DFT results

At the PBEsol level, Li2BeSiTe4 (space group P1) shows a volume of 28 Å³ per atom.

According to r²SCAN with HSE06's shift, Te0.4As0.38Ge0.22 glass (remark: a learned potential made the glass; this method failed a lab check: Tauc gap, between like materials) has a calculated Tauc gap of 0.700 eV.

According to r²SCAN+rVV10, C19H18N2O (space group Cc) has an energy of formation of -0.1 eV per atom.

At the r²SCAN+rVV10 level, BaMgP2Sr (space group Cmc21) (600 K) shows a cubic forces at classical thermal displacements percent of harmonic of 24, a four phonon percent of heat carrying phonons scattering of 8 and a tunnelling percent of conductivity of 9.

At the r2SCAN level, Ge2La2Ni (space group C2/m) shows a resistivity times mean free path along worst axis of 36.7 ×10⁻¹⁶ Ω m² and a spin polarisation of current of 3 %.

At the r2SCAN level, Ca3Si5 (space group Fdd2) shows an energy of formation of -0.4 eV per atom.

At the r²SCAN+U level, Bi3Co2NbO9 (space group P21/c) shows a largest atomic moment of 2.61 μB, a magnetisation of 0.00 T and a lead of parallel spins over the best other order of -28.6 meV per magnetic atom.

At the r²SCAN+rVV10 level, AuRbTe3Y (space group Cmcm) shows a states at the Fermi level per eV per atom of its element (Y 4d) of 0.15, a states at the Fermi level per eV per atom of its element (Au 5d) of 0.36, a states at the Fermi level per eV per atom of its element (Te 5s) of 0.004 and a states at the Fermi level per eV per atom of its element (Te 5p) of 0.73.

According to r2SCAN, Ge2LaPdZn (space group I-4m2) (+2% biaxial strain in (110), no Poisson relaxation) (remark: without LO-TO splitting) has a top optical phonon of 207 cm⁻¹.

According to LDA, Al3La2Zn (space group R-3m) has a density of states within about 0.2 eV of the Fermi level of 0.504 states/eV per atom, a shear modulus (Hill average) of 45.07 GPa, a Young's modulus (Hill average) of 112.1 GPa, an elastic constant C11 of 136.6 GPa, an elastic constant C12 of 36.31 GPa and an elastic constant C13 of 44.87 GPa.

At the HSE06 level, CsCuS4 (space group P212121) shows a calculated least direct gap of 2.97 eV, a calculated band gap with spin-orbit coupling of 2.93 eV, a density of 3.22 g/cm³ and an energy above competing phases of -10 meV/atom.

According to r2SCAN, Ca2LaO6Sb (space group Pc) has an electron Frohlich coupling of 2.54, an electron polaron binding of 156 meV, an electron polaron mass of 1.0 m_e and a mean longitudinal polar phonon of 59 meV.